Simulation summary

r2SCAN with HSE06 band edges run on spinel Y2MgS4 (Fd-3m), Al on Mg's site (remark: further charges may be stable) finished: (1+/0) defect level above the top of the valence band = 2.74 eV, (1+/0) defect level below the bottom of the conduction band = 0.04 eV
r2SCAN with HSE06 band edges run on BaGa2Si2O8 (C2/c), K substituting for Ba (K_{Ba}) (remark: further charges may be stable) finished: (0/1-) defect level above the top of the valence band = 1.59 eV, (0/1-) defect level below the bottom of the conduction band = 4.41 eV
r2SCAN with HSE06 band edges run on cubic barium fluoride, F self-interstitial (F_{i}) (remark: further charges may be stable) finished: (0/1-) defect level above the top of the valence band = 1.91 eV, (0/1-) defect level below the bottom of the conduction band = 6.85 eV
hybrid DFT (HSE06) run on sapphire (alumina), Hf–Zn complex (Hf_{Al}–Zn_{Al}) finished: (2+/1+) defect level above the top of the valence band = 0.21 eV, (2+/1+) defect level below the bottom of the conduction band = 7.90 eV, (1+/0) defect level above the top of the valence band = 0.39 eV, (1+/0) defect level below the bottom of the conduction band = 7.71 eV, (0/1-) defect level above the top of the valence band = 7.33 eV, (0/1-) defect level below the bottom of the conduction band = 0.78 eV